First-principles data

Calculations on monoclinic Y$_{2}$Ge$_{2}$O$_{7}$ (P2$_{1}$/m) with DFT (r2SCAN) yield a phononic thermal conductivity κ$_{ph}$ parallel to the crystallographic a axis at 300 K from the BTE at the r2SCAN level of 7.27 W/mK, a r2SCAN lattice thermal conductivity κ$_{L}$ in the b direction at 300 K from the phonon Boltzmann equation of 6.38 W/mK, a lattice contribution to the c-axis thermal conductivity at 300 K from Boltzmann transport theory at the r2SCAN level of 7.16 W/mK, a mean free path above which phonons carry half of the heat at 300 K (Boltzmann transport, r²SCAN) of 60.8 nm, an isotope-pure κ$_{ph}$ at T = 300 K, averaged over directions (BTE, r2SCAN) of 6.74 W/mK and a four-phonon (4ph) share of scattering among the phonons responsible for heat transport at 300 K from the Peierls–Boltzmann equation in r2SCAN of 3.7 %.

Calculations on cubic AlP with r²SCAN+rVV10 yield a phononic thermal conductivity κ$_{ph}$ parallel to the crystallographic a axis at 300 K from the BTE at the r2SCAN level of 105.68 W/mK, a r2SCAN lattice thermal conductivity κ$_{L}$ in the b direction at 300 K from the phonon Boltzmann equation of 105.68 W/mK, a lattice contribution to the c-axis thermal conductivity at 300 K from Boltzmann transport theory at the r2SCAN level of 105.68 W/mK, a mean free path above which phonons carry half of the heat at 300 K (Boltzmann transport, r²SCAN) of 219.0 nm, an isotope-pure κ$_{ph}$ at T = 300 K, averaged over directions (BTE, r2SCAN) of 105.68 W/mK and a four-phonon (4ph) share of scattering among the phonons responsible for heat transport at 300 K from the Peierls–Boltzmann equation in r2SCAN of 8.7 %. When it is measured, the thermal conductivity is 90 W/(m K) (zincblende, 298 K).

With DFT (r2SCAN), we obtain for tetragonal PbCu$_{2}$FeTe$_{4}$ (I-42m) (remark: without scattering by electrons or spins; metallic, and in good metals electrons carry most of the heat; the lattice part leaves out scattering by electrons, so may be too high) a phononic thermal conductivity κ$_{ph}$ parallel to the crystallographic a axis at 300 K from the BTE at the r2SCAN level of 4.21 W/mK, a r2SCAN lattice thermal conductivity κ$_{L}$ in the b direction at 300 K from the phonon Boltzmann equation of 4.21 W/mK, a lattice contribution to the c-axis thermal conductivity at 300 K from Boltzmann transport theory at the r2SCAN level of 3.52 W/mK, an isotope-pure κ$_{ph}$ at T = 300 K, averaged over directions (BTE, r2SCAN) of 4.02 W/mK and a lattice contribution to the thermal conductivity at 300 K, maximized over direction (Boltzmann equation, r2SCAN functional) of 4.21 W/mK.

Calculations on tetragonal BaSc$_{2}$Bi$_{2}$O (P4/mmm) with r²SCAN+rVV10 (remark: without scattering by electrons; metallic, and in good metals electrons carry most of the heat; the lattice part leaves out scattering by electrons, so may be too high) yield a phononic thermal conductivity κ$_{ph}$ parallel to the crystallographic a axis at 300 K from the BTE at the r2SCAN level of 4.27 W/mK, a r2SCAN lattice thermal conductivity κ$_{L}$ in the b direction at 300 K from the phonon Boltzmann equation of 4.27 W/mK, a lattice contribution to the c-axis thermal conductivity at 300 K from Boltzmann transport theory at the r2SCAN level of 1.78 W/mK, an isotope-pure κ$_{ph}$ at T = 300 K, averaged over directions (BTE, r2SCAN) of 3.45 W/mK and a lattice contribution to the thermal conductivity at 300 K, maximized over direction (Boltzmann equation, r2SCAN functional) of 4.27 W/mK.